Calculated properties

Nb6K4O17 in Pna21 by BLYP (remark: the highest of several in any direction) → zone-centre longitudinal optic mode frequency 884 cm^-1
β-Cs2SO4 by r²SCAN+D3 (remark: the highest of several in any direction) → zone-centre longitudinal optic mode frequency 1155 cm^-1
wolframite-type WMgO4 by PBE+U (remark: the highest of several in any direction) → zone-centre longitudinal optic mode frequency 885 cm^-1
SrBi2Nb2O9 in Cmc21 by BLYP (remark: the highest of several in any direction) → zone-centre longitudinal optic mode frequency 819 cm^-1
SnZrS3 in Pnma by r²SCAN+D3 (remark: the highest of several in any direction) → zone-centre longitudinal optic mode frequency 340 cm^-1